Computed values

## Sc2MgO (scandium magnesium oxide) [P63/mmc, No. 194]
r²SCAN+rVV10 results
unit-cell volume: 138.1 Å³
number of atoms in the cell: 8

## Ba2La4Sb3O2 [I4/mmm]
MACE-MPA-0 (machine-learned potential) results
cell volume V: 677.9 Å³
number of atoms in the cell: 22

## InSc2N3 (indium scandium nitride) [I-4m2, No. 119]
PBE results
volume of the unit cell: 181.2 Å³
number of atoms in the cell: 12

## Ba2N [R-3m]
optB86b-vdW results
conventional cell volume (hexagonal axes, Z = 3): 303.3 Å³
volume per atom: 33.70 Å³

## ordered In0.5Ga0.5N [P3m1, No. 156]
PBE results
unit cell volume: 55.62 Å³
number of atoms in the cell: 4

## Li3TlU2Se6 (lithium thallium uranium selenide) [C2/m, No. 12]
r²SCAN+rVV10 results
volume of the conventional unit cell: 605.3 Å³
number of atoms in the cell: 24

## FeCo4Al3 intermetallic [Im-3m, No. 229]
r²SCAN results
cell volume V: 180.0 Å³
number of formula units Z: 2

## MgLu2HfO6 (magnesium lutetium hafnium oxide) [R-3, No. 148]
PET-OMAD-S (machine-learned potential) results
cell volume V (hexagonal axes): 377.5 Å³
number of atoms in the cell: 30
volume per atom: 12.58 Å³

## Na2TlLaCl6 [R3]
r²SCAN+rVV10 results
unit cell volume (hexagonal axes, 30 atoms): 858.0 Å³
volume per atom: 28.60 Å³

## CoAg2 intermetallic [I4/mmm, No. 139]
MACE-MPA-0 (machine-learned potential) results
unit cell volume (Z = 2): 94.53 Å³

## HfH2S2 [C2/m, No. 12]
r²SCAN+D3(BJ) results
unit cell volume (Z = 2): 189.2 Å³

## TaVO5 (tantalum vanadium oxide) [P4/n, No. 85]
PBEsol results
unit cell volume: 183.8 Å³
number of formula units Z: 2
volume per atom: 13.13 Å³

## C2H2N2O [Pnma]
HSE06+D3 results
unit cell volume (28 atoms): 320.4 Å³

## vacancy-ordered double perovskite cesium hexachlorotungstate(IV)
PBE results
unit cell volume: 1194 Å³
number of formula units Z: 4

## strontium orthoplumbate [Pbam, No. 55]
PET-OMat-S (machine-learned potential) results
conventional cell volume (Z = 2): 227.2 Å³
volume per atom: 16.23 Å³

## NdZn2 intermetallic [Imma, No. 74]
r²SCAN results
cell volume: 253.1 Å³
number of formula units Z: 4

## zirconium(IV) nitride [I-43d, No. 220]
PET-OMAD-S (machine-learned potential) results
unit cell volume: 418.4 Å³
number of formula units Z: 4

## CoIr3 [P4/mmm]
r²SCAN results
conventional cell volume (Z = 1): 53.72 Å³
volume per atom: 13.43 Å³

## CdAlBiTe (cadmium aluminum bismuth telluride) [R3m, No. 160]
PBEsol results
unit cell volume (hexagonal axes, 12 atoms): 395.4 Å³

## Zr2GeSiO8 [I-4]
PBEsol results
unit cell volume: 241.5 Å³
number of formula units Z: 2
volume per atom: 10.06 Å³

## cubic Ba2BiTaO6 [Fm-3m, No. 225]
PBEsol results
conventional cell volume (Z = 4): 629.5 Å³

## InAuS3 (indium gold sulfide) [Cc, No. 9]
PBE results
conventional cell volume: 499.0 Å³
number of formula units Z: 4

## In2Ga2AsSb3 [Pmm2, No. 25]
PET-OMAD-S (machine-learned potential) results
volume of the conventional unit cell: 239.3 Å³
number of formula units Z: 1

## PtNi4 intermetallic [I4/m, No. 87]
PBEsol results
cell volume: 114.1 Å³
number of formula units Z: 2
volume per atom: 11.41 Å³

## Cd5Se3Te2 [R3m, No. 160]
Stillinger-Weber (force field) results
unit cell volume (hexagonal axes): 903.0 Å³
number of formula units Z: 3
volume per atom: 30.10 Å³

## LiBa2TcO6 [Fm-3m]
vdW-DF-cx results
unit cell volume (Z = 4): 519.6 Å³
volume per atom: 12.99 Å³

## Sr3BiO [Pm-3m]
vdW-DF3-opt2 results
volume of the conventional unit cell: 135.4 Å³
number of atoms in the cell: 5
volume per atom: 27.09 Å³

## MgCu2Ga intermetallic [Fm-3m, No. 225]
LDA results
unit cell volume: 209.5 Å³
number of atoms in the cell: 16
volume per atom: 13.10 Å³

## KTaO3 [Fd-3m]
MACE-MPA-0 (machine-learned potential) results
unit cell volume (Z = 16): 1213 Å³

## CdZn2O3 (cadmium zinc oxide) [Cm, No. 8]
vdW-DF-C09 results
unit cell volume (24 atoms): 316.4 Å³
volume per atom: 13.18 Å³

## IrRhNi2Al4 [P4/mmm]
r²SCAN results
volume of the conventional unit cell: 100.6 Å³
number of formula units Z: 1
volume per atom: 12.57 Å³

## Zr2Ni intermetallic [I4/mcm, No. 140]
r²SCAN results
unit cell volume (12 atoms): 219.5 Å³
volume per atom: 18.29 Å³